Calculated properties

formula, symmetry, case, theory, remark, result
KNaNpBr6, "P-31c, No. 163", -, r2SCAN+U, -, V_zz(K) -0.115 ×10²¹ V/m²; quadrupole asymmetry parameter for potassium 0.00; magnitude of the K quadrupole coupling constant 0.167 MHz; highest K NQR frequency 0.084 MHz; V_zz(Na) 0.104 ×10²¹ V/m²; quadrupole asymmetry parameter for sodium 0.00
RbSc3F10, "Pmma, No. 51", holes, r2SCAN with spin–orbit coupling, "The holes are so heavy that they may hop rather than move in bands, which the calculation assumes", maximum PF/τ at room temperature 15 ×10¹⁰ W/(m K² s); maximum PF/τ at 600 K 17 ×10¹⁰ W/(m K² s); maximum PF/τ at 900 K 16 ×10¹⁰ W/(m K² s)
TiNiIrGa, "I-4m2, No. 119", -, r2SCAN meta-GGA, -, gallium 4s occupation number per atom 1.2; mean energy of the filled gallium 4s states measured from the Fermi level -7.94 eV; gallium 4p occupation number per atom 2.6; mean energy of the filled gallium 4p states measured from the Fermi level -4.16 eV
Heusler HfCo2Ga, -, -3% uniaxial strain along [111], HSE12, doubtful, lowest q = 0 optical phonon frequency ν_opt (minus sign if imaginary) 160.7 cm-1
NaCaScGeO5, Cmme, -, r2SCAN meta-GGA, -, mass per unit volume 3.60 g/cm³; decomposition energy (negative if stable) 60 meV per atom; cohesive energy of the solid 5.58 eV/atom
TaBS, "R-3m, No. 166", -, r2SCAN+D3(BJ), -, lowest q = 0 optical phonon frequency ν_opt (minus sign if imaginary) 110.5 cm-1
C4H10K2O12P4Zn2, "P-1, No. 2", -, r2SCAN+rVV10, -, energy separation ΔE to the next valence band 0.00 eV
Ta2NiAl3, "R-3m, No. 166", "Si(Al), 1 in 12", DFT (PBEsol), -, D(E) averaged from about 0.4 eV below to about 0.4 eV above E_F 0.492 states/eV per atom
Sr3WN4, Pmn21, "W on N's site, site 4b at 0.2 0.69 0.55", r2SCAN with HSE06 band edges, further charges may be stable, (+2/+1) thermodynamic transition level above the valence band edge 1.27 eV; (+2/+1) thermodynamic transition level below the conduction band edge 1.85 eV; (+1/0) thermodynamic transition level above the valence band edge 2.27 eV; (+1/0) thermodynamic transition level below the conduction band edge 0.86 eV; (0/-2) thermodynamic transition level above the valence band edge 3.10 eV; (0/-2) thermodynamic transition level below the conduction band edge 0.03 eV
CuIn2Bi, R3m, at 1.5 GPa, HSE06 hybrid DFT, -, D(E) averaged from about 0.2 eV below to about 0.2 eV above E_F 0.362 states/eV per atom; mean magnitude of the group velocity on the Fermi surface 10.65 10⁵ m/s
NaTbIn2Cl6, "P21/c, No. 14", -, r2SCAN+rVV10, -, V_zz(Na) 0.137 ×10²¹ V/m²; quadrupole asymmetry parameter for sodium 0.83; magnitude of the Na quadrupole coupling constant 0.345 MHz; highest Na NQR frequency 0.191 MHz; V_zz(In) -1.34 ×10²¹ V/m²; quadrupole asymmetry parameter for indium 0.12
CaAg10Zn2(012) slab, "Fmmm, No. 69", -, r2SCAN meta-GGA, -, surface energy 1.0 J/m²
MgSn3, "Pm-3m, No. 221", -, r2SCAN meta-GGA, -, real part of the dielectric function at 633 nm -35; imaginary dielectric function ε_2(633 nm) 13
NdNiAl4, "Cmcm, No. 63", "v(Ni)[0], Ni-rich", r2SCAN meta-GGA, -, energy of formation with atoms fixed at their unrelaxed positions 2.39 eV; change in total magnetic moment excluding 4f moments 0.0 μB
Ti2Si3, "Fmmm, No. 69", -, r2SCAN meta-GGA, -, formation energy -0.5 eV/atom
TiP on ZnO(000-1), -, -, r2SCAN meta-GGA, -, interfacial energy σ -0.96 J/m²
LiNiMnO4, Imma, -, r2SCAN+U, without scattering by spins, "lattice thermal conductivity along the a axis at room temperature from the Boltzmann transport equation with r2SCAN+U 20.88 W m⁻¹ K⁻¹; b-axis lattice thermal conductivity κ_l at room temperature from Boltzmann transport theory at the r²SCAN+U level 23.66 W m⁻¹ K⁻¹; r²SCAN+U Boltzmann transport lattice thermal conductivity κ_lat along [001] at room temperature 16.45 W m⁻¹ K⁻¹; largest principal value of the r2SCAN+U BTE lattice thermal conductivity tensor at room temperature 23.66 W m⁻¹ K⁻¹; average lattice thermal conductivity of the isotopically pure crystal at room temperature (BTE, r2SCAN+U) 20.77 W m⁻¹ K⁻¹"
Mg2Pd3In3, "R-3m, No. 166", -, r2SCAN meta-GGA, -, shear modulus 30 GPa; E 80 GPa
Ni2CuAl, Fm-3m, -, DFT (PBEsol), -, lowest q = 0 optical phonon frequency ν_opt (minus sign if imaginary) 193.7 cm-1
Sc3Co2IrSn3, P-62m, -, r2SCAN meta-GGA, -, computed band gap 0.0 eV
Sc5CoGa4, "P4/mmm, No. 123", -, r2SCAN meta-GGA, -, net magnetization 0.047 T; spin polarization at the Fermi level 23 %
magnesium tungstate (110) (P2/c) deposited on gadolinium titanate (110) (Fd-3m), -, -, r2SCAN+rVV10, -, work per unit area to separate the interface into two free surfaces 1.04 J/m²; minimum distance across the interface d_min 1.79 Å; interface dipole Δ 1.21 eV
D019 WIr3, P63/mmc, -, r2SCAN meta-GGA, -, C11 680 GPa; C12 220 GPa; C13 230 GPa; C33 725 GPa; C44 178 GPa
C9Fe3O9Te2, "P-1, No. 2", at 1 GPa, DFT-LDA, -, effective mass of electrons 3.82 m0